Formula & Space group & System & Functional & Remark & Result \\
\hline
m-HfO$_2$ & - & $\mathrm{C_{O}}$-$\mathrm{Sr_{Hf}}$ & r2SCAN & - & metastable ε(+3/+2) − E$_v$ 1.04 eV; metastable acceptor ionization energy (0/-1) 2.37 eV \\
monoclinic ZnGaInO$_4$ & P2/m, No. 10 & $\mathrm{N_{O}}$-$\mathrm{Vac_{Ga}}$, compositionally ordered alloy & HSE06 & - & metastable ε(-1/-2) − E$_v$ 2.93 eV; metastable E$_c$ − ε(-1/-2) 0.05 eV; metastable ε(-2/-3) − E$_v$ 2.43 eV; metastable E$_c$ − ε(-2/-3) 0.56 eV \\
beta-Si3N4 & P63/m & C on Si's site & HSE06 & - & metastable acceptor ionization energy (0/-1) 4.32 eV; metastable E$_c$ − ε(0/-1) 1.46 eV; metastable ε(-1/-2) − E$_v$ 4.20 eV; metastable E$_c$ − ε(-1/-2) 1.58 eV; metastable ε(-2/-3) − E$_v$ 5.41 eV; metastable E$_c$ − ε(-2/-3) 0.36 eV \\
hafnon (HfSiO$_4$) & - & $\mathrm{F_{O}}$-$\mathrm{Vac_{Hf}}$ & r2SCAN & the host may rearrange around F_O–v_Hf(+1) & metastable ε(+1/0) − E$_v$ 0.47 eV \\
monoclinic Ga$_2$O$_3$ & - & $\mathrm{Ge_{Ga}}$-$\mathrm{S_{O}}$ & HSE06 & Ge_Ga–S_O(+5) may not be converged; the host may rearrange around Ge_Ga–S_O(+5) & metastable ε(+5/+4) − E$_v$ 1.69 eV; metastable E$_c$ − ε(+5/+4) 2.50 eV \\
zinc-blende InP & F-43m & P vacancy & r2SCAN & - & metastable ε(+3/+2) − E$_v$ 0.11 eV; metastable ε(+2/+1) − E$_v$ -0.20 eV; metastable ε(+1/0) − E$_v$ 0.86 eV; metastable acceptor ionization energy (0/-1) 0.69 eV \\
α-Al$_2$O$_3$ & R$\bar{3}$c, No. 167 & $\mathrm{C_{O}}$-$\mathrm{Cu_{i}}$ & HSE06 & C_O–Cu_i(+5) can rearrange into a lower defect; C_O–Cu_i(+5) may not be converged; the host may rearrange around C_O–Cu_i(+5); a level of C_O–Cu_i may be missing & metastable ε(+6/+5) − E$_v$ 0.17 eV; metastable E$_c$ − ε(+6/+5) 7.94 eV \\
sinoite (Si$_2$N$_2$O) & - & $\mathrm{F_{O}}$-$\mathrm{H_{i}}$ & r2SCAN & the host may rearrange around F_O–H_i(0) & metastable ε(+1/0) − E$_v$ 0.17 eV; metastable acceptor ionization energy (0/-1) 5.22 eV \\
CdTe & - & $\mathrm{As_{Te}}$-$\mathrm{P_{Te}}$ & HSE06 & - & metastable acceptor ionization energy (0/-1) 0.50 eV; metastable E$_c$ − ε(0/-1) 1.01 eV; metastable ε(-1/-2) − E$_v$ 0.53 eV; metastable E$_c$ − ε(-1/-2) 0.98 eV \\
monoclinic ZrO$_2$ & P2$_1$/c, No. 14 & $\mathrm{N_{O}}$-$\mathrm{Vac_{O}}$ & r2SCAN & - & metastable ε(+5/+4) − E$_v$ 0.40 eV; metastable ε(+4/+3) − E$_v$ 0.75 eV; metastable ε(+3/+2) − E$_v$ 0.86 eV; metastable ε(+2/+1) − E$_v$ 0.47 eV \\
ZrSiO4 & I41/amd & Si vacancy & HSE06 & the host may rearrange around v_Si(-1); v_Si can rearrange into a lower defect & metastable ε(-1/-2) − E$_v$ 3.27 eV; metastable E$_c$ − ε(-1/-2) 3.19 eV \\
zinc-blende AlAs & F-43m & O on As's site next to Te on As's site & r2SCAN & - & metastable ε(+2/+1) − E$_v$ 0.85 eV \\
C-type Sc$_2$O$_3$ & - & $\mathrm{Mg_{Sc}}$-$\mathrm{H_{i}}$ & HSE06 & - & metastable ε(-1/-2) − E$_v$ 2.41 eV; metastable E$_c$ − ε(-1/-2) 3.29 eV \\
GaP & - & $\mathrm{O_{P}}$-$\mathrm{H_{i}}$ & HSE06 & - & metastable ε(+2/+1) − E$_v$ 0.79 eV; metastable E$_c$ − ε(+2/+1) 1.45 eV; metastable ε(+1/0) − E$_v$ 0.39 eV; metastable donor ionization energy (+1/0) 1.84 eV \\
bixbyite In2O3 & Ia-3 & C on O's site next to interstitial H & PBE0 & the host may rearrange around C_O–H_i(+5); C_O–H_i(+5) may not be converged & metastable ε(+6/+5) − E$_v$ 1.51 eV \\
GaAs & - & $\mathrm{B_{Ga}}$-$\mathrm{O_{As}}$ & r2SCAN & B_Ga–O_As(-3) has rearranged away from the named sites & metastable ε(-2/-3) − E$_v$ 0.82 eV \\